Simulation summary

At the r²SCAN level, NaMnP in P4/nmm, #129 shows a rms displacement along one axis at 298 K (Na) of 0.129 Å, a rms displacement along one axis at 298 K (Mn) of 0.088 Å and a rms displacement along one axis at 298 K (P) of 0.089 Å.
At the r2SCAN+rVV10 with HSE06 band edges level, Nd on Y's site in Rb2YScTe4 in P2/m (in the growth that favours it most) shows a formation energy with Fermi level in mid gap of 0.17 eV.
At the r²SCAN level, germanium monoxide in P2₁2₁2₁, #19 (temp. 600 K) shows a lattice thermal conductivity within one 100 nm grain (a) of 1.3 W/(m K), a lattice thermal conductivity within one 100 nm grain (b) of 1.2 W/(m K) and a lattice thermal conductivity within one 100 nm grain (c) of 1.4 W/(m K).
At the r2SCAN+rVV10 level, Ag(100) [Fm-3m] on Ca₄As₂O(001) [I4/mmm] (remark: this method failed a lab check: work of separation) shows a work of separation of 1.04 J/m².
According to r2SCAN+rVV10, amorphous Si60B32Zr8 oxide (remark: a learned potential made the glass; this method failed its lab check; its conductivities tend to be low) has a Allen-Feldman thermal conductivity (100 K) of 0.364 W/(m K), a Allen-Feldman thermal conductivity (150 K) of 0.486 W/(m K), a Allen-Feldman thermal conductivity (200 K) of 0.573 W/(m K), a Allen-Feldman thermal conductivity (250 K) of 0.638 W/(m K), a Allen-Feldman thermal conductivity (400 K) of 0.761 W/(m K) and a Allen-Feldman thermal conductivity (500 K) of 0.810 W/(m K).
According to r2SCAN+U, NaFe₂Mo₃O₁₂ in P-1, #2 has a field gradient Vzz (Na) of -1.12 ×10²¹ V/m², a field gradient's asymmetry (Na) of 0.78, a quadrupole coupling size (Na) of 2.82 MHz and a highest NQR line (Na) of 1.55 MHz.
At the HSE06 with spin–orbit coupling level, p-type transport in NbVO₅ in Pnma, #62 shows a highest power factor over relaxation time (300 K) of 11 ×10¹⁰ W/(m K² s), a highest power factor over relaxation time (600 K) of 20 ×10¹⁰ W/(m K² s) and a highest power factor over relaxation time (900 K) of 25 ×10¹⁰ W/(m K² s).
At the HSE level, beryllium replacing gallium paired with lithium replacing gallium in wurtzite gallium nitride shows a transition level above valence band (-2/-3) of 2.05 eV and a transition level below conduction band (-2/-3) of 1.14 eV.
At the r²SCAN level, Y₅AlSi₅ in Cmcm, #63 (remark: metallic, and in good metals electrons carry most of the heat) shows a bulk over shear modulus of 1.44, a longitudinal sound speed of 6.37 km/s, a transverse sound speed of 3.83 km/s, a mean sound speed of 4.23 km/s, a Debye temperature of 456 K and a minimum lattice thermal conductivity of 1.0 W/(m K).
According to r²SCAN, La₂Fe₂Si₂B in C2/m, #12 has a field gradient Vzz (La) of 3.08 ×10²¹ V/m², a field gradient's asymmetry (La) of 0.19, a quadrupole coupling size (La) of 15.3 MHz, a highest NQR line (La) of 3.27 MHz, a field gradient Vzz (Fe) of 3.53 ×10²¹ V/m² and a field gradient's asymmetry (Fe) of 0.84.
At the r2SCAN+rVV10 level, CoGeMo₂Se₆ in P-3m1, #164 shows a density of 6.60 g/cm³, an energy above competing phases of 184 meV/atom, a cohesive energy of 4.13 eV/atom and a states at Fermi level of 0.31 per eV per atom.
At the Boltzmann equation in PET-MAD, on a structure that the potential relaxed and DFT didn't level, Na₃Ag₂GaS₄ in P2₁/c, #14 (temperature: 300) shows a mean lattice thermal conductivity at 300 K by the Boltzmann equation in a learned potential of 0.45 W/(m K), a lattice thermal conductivity in its best direction at 300 K by the Boltzmann equation in a learned potential of 0.57 W/(m K), a lattice thermal conductivity in its worst direction at 300 K by the Boltzmann equation in a learned potential of 0.38 W/(m K), a ratio of the best direction's lattice thermal conductivity to the worst's at 300 K by the Boltzmann equation in a learned potential of 1.52, a mean lattice thermal conductivity with one isotope of each element at 300 K by the Boltzmann equation in a learned potential of 0.45 W/(m K) and a mean width of the phonons, as a share of their frequency, at 300 K by the Boltzmann equation in a learned potential of 7.77 %.